First-principles data

Crystal & Symmetry & System & Functional & Electronic heat capacity coefficient [mJ/(mol K²)] \\
\hline
CoMo$_3$ & Immm & - & PBEsol+DMFT & 24.564 \\
ScZrRuPt & F-43m & - & PBEsol+DMFT & 7.028 \\
Ta$_3$MoN$_2$ & P$\bar{3}$m1 & ordering with P$\bar{3}$m1 symmetry, 12% of pairs unlike & PBEsol+DMFT & 7.776 \\
TaRh$_2$Ga & I4/mmm & - & PBEsol+DMFT & 3.792 \\
K$_3$MoS$_4$ & I$\bar{4}$3m & - & PBEsol+DMFT & 24.704 \\
VTe$_2$ & P$\bar{6}$m2 & +2% biaxial strain in (0001), no Poisson relaxation & PBEsol+DMFT & 22.566 \\
ThCr2Si2-type SmCo₂P₂ & - & under uniaxial strain of -1.6% in the [001] direction & PBEsol+DMFT & 33.075 \\
Y$_3$Pd$_2$Ga & P4/mmm & - & PBEsol+DMFT & 8.340 \\
Bi₂RuScO₆ & P4/mmm & - & PBEsol+DMFT & 28.52 \\
Ti$_2$Fe$_4$AlGa & P4/mmm & superlattice with a 1 + 1 repeat & PBEsol+DMFT & 30.960 \\
Ni$_2$SnSb & P$\bar{6}$m2 & - & PBEsol+DMFT & 6.344 \\
CoAuSn$_4$ & P4/mmm & - & PBEsol+DMFT & 7.656 \\
Ir$_3$Pd$_3$Ge$_2$Si & P$\bar{6}$ & - & PBEsol+DMFT & 12.024 \\
HfNiP & P$\bar{6}$m2 & - & PBEsol+DMFT & 4.221 \\
Ti$_2$GaN MAX phase & - & uniaxial strain ∥ [0001]: +0.75% & PBEsol+DMFT & 4.900 \\
V$_6$GaSb & Pm$\bar{3}$ & in the V$_6$SnSb lattice & PBEsol+DMFT & 46.704 \\